Simulation summary

- HfO₂ with an IrPt metal gate: r2SCAN with HSE06 band edges (remark: a learned potential made the glass; doubtful) Schottky barrier Φ_p 2.783 eV
- HfO₂ with a largely disordered CdRe metal gate, interfacial oxygen 2 nm⁻²: r2SCAN with HSE06 band edges (remark: a learned potential made the glass; doubtful) Schottky barrier Φ_p 3.707 eV
- Nb on amorphous ZrO2: r2SCAN with HSE06 band edges (remark: a learned potential made the glass; doubtful) Schottky barrier Φ_p 4.017 eV
- BaH₂ (011) covered by TaC (100): r2SCAN+rVV10 with HSE06 band edges (remark: this method failed a lab check: a barrier's change between two metals on one substrate) Schottky barrier Φ_p 3.22 eV